First-principles data

[DFT-r2SCAN] Cu2ZnMn2Se4 [Fmm2]: unit cell volume (Z = 4) = 764.6 Å³
[rev-vdW-DF2] TaMo4 [I4/mmm]: volume of the conventional unit cell = 160.3 Å³, number of formula units Z = 2
[PET-MAD-S 1.6 (machine-learned potential)] Fr3CuAg2P2 [C2/m]: volume of the unit cell (Z = 2) = 518.2 Å³, volume per atom = 32.39 Å³
[r2SCAN+rVV10] Zr3SnS8 [P-3m1]: volume of the conventional unit cell (Z = 1) = 276.3 Å³
[DFT-r2SCAN] brookite titanium(IV) oxide [Pbca]: cell volume V = 257.3 Å³, number of atoms in the cell = 24
[PBE+U] Sr2PVO6 [I4/mmm]: volume of the conventional unit cell = 220.8 Å³, number of atoms in the cell = 20
[revPBE+D3] 211 MAX phase Nb2AlC: unit cell volume (8 atoms) = 111.8 Å³, volume per atom = 13.98 Å³
[DFT-r2SCAN] Zn2Pt2O7 [Fd-3m]: cell volume = 949.5 Å³, number of atoms in the cell = 88, volume per atom = 10.79 Å³
[DFT-PBEsol] Ni5In3 [Cmmm]: volume of the conventional unit cell (Z = 2) = 219.7 Å³, volume per atom = 13.73 Å³
[PBE+D4] B2 AuZn [Pm-3m]: conventional cell volume (Z = 1) = 31.11 Å³, volume per atom = 15.56 Å³
[PET-OMat-S (machine-learned potential)] SnMnS3 [P21/m]: volume of the unit cell = 232.8 Å³, number of formula units Z = 2
[r2SCAN+rVV10] Cu3AsSe4 [I-42m]: unit cell volume = 337.4 Å³, number of atoms in the cell = 16, volume per atom = 21.09 Å³